DFT results

Crystal; Symmetry; Method; ρλ along the worst axis [×10⁻¹⁶ Ω m²]; Spin polarization of the current [%]
orthorhombic Mn-Co-Zn compound MnCo₄Zn₂; Cmmm, No. 65; r2SCAN meta-GGA; 13.3; 74